Q: What does SevenNet-0+D3(BJ) (machine-learned potential) give for tetragonal Cs₂LaReN₄ (space group I4̄)?
A: The volume of the conventional unit cell is 356.8 Å³ and the number of atoms in the cell is 16.

Task: estimate the MACE-MPA-0 (machine-learned potential) result for orthorhombic Pb₄CdTe₃S₂ (space group Imm2).
Answer: volume of the unit cell 619.3 Å³ and number of formula units Z 2

Task: estimate the r2SCAN result for monoclinic Zr₃FeIr₂Ga₂Al (space group Cm).
Answer: unit-cell volume (Z = 4) 604.4 Å³ and volume per atom 16.79 Å³

Q: What does PBEsol give for rhombohedral CaNiCl₆ (space group R3̄)?
A: The unit cell volume (hexagonal axes) is 529.3 Å³, the number of formula units Z is 3 and the volume per atom is 22.05 Å³.

Task: estimate the PET-OMAD-S (machine-learned potential) result for monoclinic In₂Ga₂NAs₃ (space group Cm).
Answer: unit-cell volume (16 atoms) 348.4 Å³ and volume per atom 21.78 Å³

Q: What does r2SCAN give for tetragonal Be₂SnPbSb₄ (space group I4̄)?
A: The volume of the unit cell (16 atoms) is 461.2 Å³.

Q: What does r2SCAN give for Sc2NiCu (space group P4/mmm)?
A: The conventional cell volume is 65.04 Å³ and the number of atoms in the cell is 4.

Q: What does r²SCAN+U give for triclinic Bi₃V₁₆O₃₂ (space group P1)?
A: The unit cell volume (Z = 1) is 582.9 Å³ and the volume per atom is 11.43 Å³.

Task: estimate the r²SCAN+U+rVV10 result for trigonal TiSbO₂ (space group P3̄m1).
Answer: unit cell volume 68.44 Å³ and number of atoms in the cell 4

Q: What does HSE06 give for monoclinic LuTaO₄ (space group P2/c)?
A: The unit cell volume (Z = 2) is 148.7 Å³ and the volume per atom is 12.39 Å³.

Task: estimate the PET-OMAD-S (machine-learned potential) result for AgCl (space group P63/mmc).
Answer: unit-cell volume (4 atoms) 79.87 Å³ and volume per atom 19.97 Å³

Q: What does r²SCAN+D3(BJ)-ATM give for monoclinic Sc₂InAl₂GaN₆ (space group Pm)?
A: The unit cell volume (12 atoms) is 122.0 Å³.

Task: estimate the optB86b-vdW result for tetragonal YBrF (space group P4/nmm).
Answer: volume of the conventional unit cell (Z = 2) 117.1 Å³ and volume per atom 19.51 Å³

Task: estimate the rVV10 result for triclinic C₉Fe₃O₉Te₂ (space group P1̄).
Answer: volume of the conventional unit cell 765.9 Å³ and number of formula units Z 2

Q: What does PBE+rVV10L give for trigonal WReSe₂Te₂ (space group P3m1)?
A: The cell volume is 136.5 Å³, the number of formula units Z is 1 and the volume per atom is 22.76 Å³.

Q: What does PET-OMat-S (machine-learned potential) give for orthorhombic Cu₃Mn (space group Pmmm) (remark: doubtful: it relaxed to a cell whose proportions differ from the given one's by over 8%)?
A: The volume of the conventional unit cell (4 atoms) is 49.59 Å³.

Q: What does PBEsol give for tetragonal CsRbGa₂O₄ (space group I4̄)?
A: The volume of the conventional unit cell is 268.8 Å³ and the number of formula units Z is 2.

Q: What does LDA give for hexagonal WMoS₂Te₂ (space group P6̄m2)?
A: The unit-cell volume is 120.2 Å³, the number of formula units Z is 1 and the volume per atom is 20.04 Å³.

Task: estimate the PET-OMat-S (machine-learned potential) result for monoclinic ordered Sn₀.₂₅Si₀.₂₅Ge₀.₅ (space group P2).
Answer: unit-cell volume 82.65 Å³, number of atoms in the cell 4 and volume per atom 20.66 Å³

Task: estimate the LDA result for cubic BaPbSO₆ (space group F4̄3m).
Answer: unit-cell volume (36 atoms) 535.2 Å³

Q: What does PBEsol give for NiAs-type VS?
A: The unit cell volume is 51.06 Å³ and the number of formula units Z is 2.

Q: What does PBEsol give for orthorhombic Si₂CN₄ (space group Aea2)?
A: The cell volume V is 374.2 Å³, the number of formula units Z is 4 and the volume per atom is 13.37 Å³.

Q: What does r2SCAN give for cubic VN (space group Fm3̄m)?
A: The cell volume (Z = 4) is 69.49 Å³.

Q: What does r2SCAN give for hexagonal Ta₄CN₃ (space group P6₃/mmc)?
A: The unit cell volume (Z = 2) is 174.1 Å³.